NaTlCdCl6 (space group P-31c) by r²SCAN+rVV10 => nearest neighbours (Tl–Cl) 2.60 Å, nearest neighbours (Cd–Cl) 2.62 Å, nearest neighbours (Na–Cl) 2.80 Å
CZr3 (space group No. 194) by r²SCAN => volume 18.8 Å³/atom
HfTe5 (space group No. 63), Na incorporated on the Hf sublattice, 1 in 6 by r²SCAN+rVV10 => substitution energy 2.69 eV
AsInO3 (space group No. 148) by HSE06+D3 => net moment 0.00 μB/atom
Li2O4PuRb2 (space group No. 12) by r²SCAN => energy above hull 0.0 meV/atom, cohesive energy 4.47 eV/atom, density 6.03 g/cm³, formation energy with spin-orbit coupling -2.343 eV/atom
As2Ca4S (space group No. 122), at 600 K by r²SCAN => lattice thermal conductivity (a) 1.0 W/(m K), lattice thermal conductivity (b) 1.0 W/(m K), lattice thermal conductivity (c) 1.3 W/(m K)
SiZn2 (space group No. 225) by r²SCAN+D4 (remark: doubtful) => density of states within about 0.4 eV of the Fermi level 0.222 states/eV per atom
LiPaCl5 (space group C2/c) by r²SCAN+rVV10 => energy above hull 71 meV/atom, cohesive energy 4.33 eV/atom, density 3.30 g/cm³, formation energy with spin-orbit coupling -2.174 eV/atom